DFT results

PtSnP in P21/c, 119Sn Mössbauer spectrum by r²SCAN -> δ(Sn) relative to CaSnO₃ or SnO₂ 1.98 mm/s, quadrupolar splitting for Sn 0.68 mm/s, EFG Vzz (Sn) -7.97 ×10²¹ V/m², EFG asymmetry (Sn) 0.39
NaLaTe₂ in No. 166 by PET-OMat-S (machine-learned potential) -> modulus of rigidity (Hill average) 14.55 GPa, Young's modulus (Voigt–Reuss–Hill average) 36.83 GPa, stiffness matrix element C11 54.86 GPa, stiffness matrix element C12 17.29 GPa, stiffness matrix element C13 16.30 GPa, stiffness matrix element C33 33.18 GPa
Zr₄CoN₂ in No. 63 by r²SCAN -> logarithmic volume derivative of the magnetic moment 5.89, incompressibility K 179 GPa
Cu₂O₃ in No. 167 by r²SCAN -> density of states effective mass for electrons 8.1 m0, effective density of states for electrons at T = 300 K 5.8e+20 per cm³, spacing of the two lowest conduction bands in the spin channel of the CBM 0.00 eV, effective mass (holes) 1.9 m0, m*_DOS,h 7.4 m0, effective density of states in the valence band at 300 K 5.1e+20 per cm³
CaMo(BO₃)₂ in No. 15 by HSE -> maximum absolute site-projected moment within Mo spheres 1.13 μB
CsPmGeBr₆ in No. 149 by r2SCAN+rVV10 shifted to the HSE06 gap -> zero-frequency electronic refractive index 1.89, optical permittivity ε_opt 3.55, 589 nm refractive index 1.95, Δn (long-wavelength limit) 0.033, birefringence at 589 nm 0.048, Abbe number 17
monoclinic BiS₂(101̄)/cubic CdS(100) stack by r2SCAN+rVV10 -> work of separation per unit area 1.02 J m⁻², shortest interatomic distance across the interface 2.46 Å, interfacial dipole shift -0.00719 eV
NiPdPtIn in No. 216 by r²SCAN -> interband ε2 at 3 eV 11, interband ε2 at 5 eV 7.5
PdPtS₂ in No. 47 by r2SCAN+SOC (remark: The undoped crystal's own electrons and holes change the coefficient by 10 μV/K or more up to 10¹⁹ per cm³ at 300 K, up to 10²⁰ at 600 K and up to 10²⁰ at 900 K, and the second set's often at heavier doping and lower temperature too. Those values hang on the gap, and on giving electrons and holes the same relaxation time. r2SCAN usually makes a gap too narrow. HSE06 gives these bands a gap of 0.96 eV) -> intrinsic Seebeck coefficient along the c axis at 300 K -198 μV K⁻¹, intrinsic Seebeck coefficient along the c axis at 600 K -48 μV K⁻¹, intrinsic Seebeck coefficient along the c axis at 900 K -48 μV K⁻¹
Al₂O₃ in No. 194 by DFT-LDA -> heat of formation -3.32 eV/atom; vs expt.: Al2O3 (phase not stated): formation enthalpy = -1676 kJ/mol (298.15 K)
Cd₂Zn₃SeTe₄ in No. 160 by PET-OMAD-S+D3(BJ) (machine-learned potential) -> volume 28.2 Å³/atom
FeCoPtNi(112̄0) surface in No. 160, 6.5 Å thin film by HSE -> calculated band gap 0.00 eV
La₄Ga₂O₉ cuspidine by r²SCAN -> rms vibrational amplitude of lanthanum along a single axis at T = 0 K 0.033 Å, rms vibrational amplitude of gallium along a single axis at T = 0 K 0.037 Å, rms vibrational amplitude of oxygen along a single axis at T = 0 K 0.061 Å
LaTaNbCu₂ in No. 119 by PET-OMAD-S (machine-learned potential) -> volume 19.0 Å³/atom
BaAu₂SiTe₄ in No. 23, T/K = 300 by r2SCAN+rVV10 -> median free path ℓ of the phonons that carry heat 5.1 nm, median heat-carrier speed 1.0 km s⁻¹, τ_median of heat-conducting phonons 5.4 ps
La₂Pt₄Ga₃Si in No. 115 by r²SCAN -> heat of formation -1.10 eV/atom
Nb4AlC2As in P-6m2, neutral As-on-Nb antisite (site 2 of 2), 32-atom cell by DFT-LDA -> DOS within ~0.4 eV of EF 0.403 states/eV per atom
KMoO(P₂O₇) in No. 14 by HSE -> calculated smallest valence-to-conduction band separation at the same k-point 3.25 eV
PdRhTe₄ in No. 10 by r2SCAN+rVV10 -> electronic density of states N(EF) with SO coupling 0.33 per eV per atom
HfFe₂Al₁₀ in No. 63 by r²SCAN -> elastic tensor component C11 247 GPa, elastic tensor component C12 67.4 GPa, elastic tensor component C13 70.4 GPa, elastic tensor component C22 255 GPa, elastic tensor component C23 72.1 GPa, elastic tensor component C33 236 GPa
MgPd₃Cu₂ in No. 164 by r²SCAN -> volume 13.8 Å³/atom
NaPtIrO6 in P-31c by HSE -> calculated smallest valence-to-conduction band separation at the same k-point 0.42 eV
Ba₆Pd₂Ag(101̄1) surface in No. 162, Ba-terminated, with Ba and Pd beneath by r²SCAN -> direction-averaged surface stress (tensile positive) 0.2 N/m
Sc₄Ir₇Ga₆ in No. 229 by r²SCAN -> lightness (L*) 74, CIE 1976 a* coordinate -2, CIELAB yellow-blue coordinate b* -11, C* (CIELAB color) 11